- Cd4ZnTe5 in I-4, temperature: 900, bands: hse06, carriers: electrons, doping: 19: perturbation theory (r2SCAN) electronic permittivity, as AMSET was given it 7.6
- Hg2Cd2ZnTe5 in I-4m2: perturbation theory (r2SCAN) electronic permittivity, as AMSET was given it 10.0
- monoclinic SeTe2 in #14, temperature: 300, bands: hse06, carriers: holes, doping: 19: perturbation theory (r2SCAN) electronic permittivity, as AMSET was given it 13.3
- LiTaI6 in R-3, temperature: 900, bands: hse06, carriers: holes, doping: 19: perturbation theory (r2SCAN) electronic permittivity, as AMSET was given it 7.5
- orthorhombic GeTe4Zr in #36: perturbation theory (r2SCAN) electronic permittivity, as AMSET was given it 13.5
- ScAlCO in R-3m, temperature: 300, bands: hse06, carriers: electrons, doping: 19: perturbation theory (r2SCAN) electronic permittivity, as AMSET was given it 7.8
- orthorhombic AsCuNa2 in #63: perturbation theory (r2SCAN) electronic permittivity, as AMSET was given it 9.4
- orthorhombic indium oxyhydroxide in #31: perturbation theory (r2SCAN) electronic permittivity, as AMSET was given it 3.8
- rhombohedral ordered Hg0.2Cd0.8S in #160: perturbation theory (r2SCAN) electronic permittivity, as AMSET was given it 6.2
- Na3HTe in Pm-3m, temperature: 900, bands: hse06, carriers: holes, doping: 19: perturbation theory (r2SCAN) electronic permittivity, as AMSET was given it 4.2
- MgHgCd2Se4 in I-42m: perturbation theory (r2SCAN) electronic permittivity, as AMSET was given it 6.5
- PbLa2S4 in I-42d: perturbation theory (r2SCAN) electronic permittivity, as AMSET was given it 8.3
- orthorhombic palladium(II) bromide in #62: perturbation theory (r2SCAN) electronic permittivity, as AMSET was given it 5.0